Simulation summary

r²SCAN run on monoclinic Ag2Zn2O5 [P2/c, monoclinic] finished: unit cell volume (36 atoms) = 436.3 Å³, volume per atom = 12.12 Å³
r²SCAN run on rhombohedral PbSnSeTe [R3m, rhombohedral] finished: volume of the unit cell (hexagonal axes) = 370.7 Å³, number of formula units Z = 3
r²SCAN run on CsTi4S8 [R-3m] finished: unit cell volume (hexagonal axes) = 1065 Å³, number of atoms in the cell = 39
r²SCAN run on tetragonal ScTiP [P4/nmm, tetragonal] finished: cell volume V (Z = 2) = 99.73 Å³
PET-MAD-S 1.6 (machine-learned potential) run on rhombohedral Au4InBi [R3, rhombohedral] finished: cell volume V (hexagonal axes) = 376.4 Å³, number of atoms in the cell = 18
PBE run on monoclinic TiVCo2Si2 [P21/m, monoclinic] finished: conventional cell volume (12 atoms) = 150.3 Å³
PBEsol run on monoclinic InGa6AlN8 [Pm, monoclinic] finished: cell volume = 187.5 Å³, number of atoms in the cell = 16, volume per atom = 11.72 Å³
r2SCAN+rVV10 run on monoclinic AuSiAs [Cc, monoclinic] finished: unit cell volume (Z = 4) = 242.8 Å³, volume per atom = 20.23 Å³